{"compound": "Cd2ZnSe3", "space_group": "Imm2, No. 44", "method": "r2SCAN and r2SCAN+rVV10", "remark": "signs depend on the cell's orientation", "electro-optic coefficient r42 [pm/V]": 3.46, "electro-optic coefficient r23 [pm/V]": 3.41, "electro-optic coefficient r51 [pm/V]": -3.31, "electro-optic coefficient r13 [pm/V]": -3.06, "electro-optic coefficient r33 [pm/V]": 0.17}
{"compound": "Cu3GaAl2Se6", "space_group": "C2", "method": "r2SCAN", "remark": "signs depend on the cell's orientation", "electro-optic coefficient r41 [pm/V]": 0.17, "electro-optic coefficient r22 [pm/V]": 0.12}
{"compound": "BaSrY4O8", "space_group": "Pmc2_1, No. 26", "method": "r2SCAN", "remark": "signs depend on the cell's orientation", "electro-optic coefficient r33 [pm/V]": 0.59, "electro-optic coefficient r23 [pm/V]": -0.33, "electro-optic coefficient r13 [pm/V]": 0.11, "electro-optic coefficient r51 [pm/V]": 0.07, "electro-optic coefficient r42 [pm/V]": -0.02}
{"compound": "Sr6Ta2O11", "space_group": "P1, No. 1", "method": "r2SCAN", "remark": "signs depend on the cell's orientation", "electro-optic coefficient r22 [pm/V]": -0.71, "electro-optic coefficient r21 [pm/V]": -0.46, "electro-optic coefficient r62 [pm/V]": -0.38, "electro-optic coefficient r61 [pm/V]": -0.27, "electro-optic coefficient r32 [pm/V]": 0.27, "electro-optic coefficient r23 [pm/V]": -0.22}
{"compound": "Lu3Y13O24", "space_group": "P1", "method": "r2SCAN", "remark": "signs depend on the cell's orientation", "electro-optic coefficient r51 [pm/V]": 0.02, "electro-optic coefficient r53 [pm/V]": -0.02, "electro-optic coefficient r12 [pm/V]": -0.02, "electro-optic coefficient r13 [pm/V]": 0.01, "electro-optic coefficient r41 [pm/V]": 0.01, "electro-optic coefficient r22 [pm/V]": 0.01}
{"compound": "InGa7N8", "space_group": "Cm", "method": "r2SCAN", "remark": "signs depend on the cell's orientation", "electro-optic coefficient r23 [pm/V]": 0.11, "electro-optic coefficient r33 [pm/V]": -0.10, "electro-optic coefficient r13 [pm/V]": 0.03, "electro-optic coefficient r51 [pm/V]": 0.01}
{"compound": "InAlTe3", "space_group": "Cc, No. 9", "method": "r2SCAN and r2SCAN+rVV10", "remark": "signs depend on the cell's orientation", "electro-optic coefficient r33 [pm/V]": 17.0, "electro-optic coefficient r11 [pm/V]": -5.84, "electro-optic coefficient r62 [pm/V]": 4.48, "electro-optic coefficient r21 [pm/V]": 4.29, "electro-optic coefficient r23 [pm/V]": -3.86, "electro-optic coefficient r42 [pm/V]": -3.80}
{"compound": "GaAl7N8", "space_group": "Cm, No. 8", "method": "r2SCAN", "remark": "signs depend on the cell's orientation", "electro-optic coefficient r11 [pm/V]": -2.07, "electro-optic coefficient r21 [pm/V]": 0.72, "electro-optic coefficient r31 [pm/V]": 0.71, "electro-optic coefficient r53 [pm/V]": 0.46, "electro-optic coefficient r62 [pm/V]": 0.46, "electro-optic coefficient r23 [pm/V]": -0.09}